Calculations on ZnIn2SnO6 (R3) with r2SCAN+rVV10 yield a cell volume V (hexagonal axes) of 2856 Å³ and a number of formula units Z of 24.

Calculations on CaF2 (Fm-3m) with PET-OMAD-S (machine-learned potential) yield a unit cell volume of 159.1 Å³, a number of formula units Z of 4 and a volume per atom of 13.26 Å³.

With MS-B86bl, we obtain for Pd5PtB4 (C2) a volume of the conventional unit cell of 239.2 Å³ and a number of atoms in the cell of 20.

Calculations on Ta2HfW3 (Cmmm) with HISS+SOC yield a volume of the conventional unit cell (12 atoms) of 207.0 Å³ and a volume per atom of 17.25 Å³.

Calculations on C5H4BF3N2O3 (#29) with r2SCAN+rVV10 yield a unit cell volume of 770.4 Å³ and a number of atoms in the cell of 72.

With MACE-MPA-0 (machine-learned potential), we obtain for huntite-type YGa3B4O12 a volume of the unit cell (hexagonal axes, Z = 3) of 594.3 Å³.

Calculations on yavapaiite-type BaMoP2O8 with PBEsol yield a unit cell volume (24 atoms) of 342.6 Å³.

Calculations on Sn2GeSiO8 (#65) with r²SCAN yield a unit cell volume of 246.0 Å³ and a number of formula units Z of 2.

Calculations on C (#12) with MACE-MPA-0 (machine-learned potential) yield a unit-cell volume of 73.33 Å³ and a number of atoms in the cell of 12.

Calculations on β-NaS with PBE yield a unit cell volume (8 atoms) of 180.8 Å³.

Calculations on CdHgTe2 (cadmium mercury telluride) (#160) with PBE yield a unit cell volume (hexagonal axes) of 438.8 Å³ and a number of formula units Z of 3.

Calculations on SrCo2Ga2 intermetallic (#70) with r²SCAN yield a unit cell volume (40 atoms) of 726.8 Å³ and a volume per atom of 18.17 Å³.